Computed values

CsMgPuS₃ (space group Cmcm) by r²SCAN+rVV10 → unit cell volume (24 atoms) 696.5 Å³, volume per atom 29.02 Å³
Ba₂ZnCd (space group P4/mmm) by PET-OMat-S (machine-learned potential) → volume of the unit cell 148.4 Å³, number of atoms in the cell 4
Hf₂WSi₂ (space group P4/mbm) by PET-OMat-S (machine-learned potential) → volume of the unit cell (Z = 2) 167.0 Å³
Ag₂Zn₃SiAs₄ (space group Pmma) by r²SCAN+rVV10 → volume of the conventional unit cell (Z = 4) 804.8 Å³
Re5Os3Pd4 (space group R3m) by DFT-r2SCAN → unit cell volume (hexagonal axes) 524.2 Å³, number of atoms in the cell 36, volume per atom 14.56 Å³
hexagonal Li2O2 (space group P63/mmc) by optB86b-vdW → volume of the unit cell 64.96 Å³, number of formula units Z 2
AlGaN2 (space group P3m1) by SevenNet-l3i5 (machine-learned potential) → unit cell volume 44.66 Å³, number of formula units Z 1, volume per atom 11.17 Å³
Y₃Sc₄S₈ (space group C2/m) by DFT-r2SCAN → unit-cell volume 614.7 Å³, number of formula units Z 2, volume per atom 20.49 Å³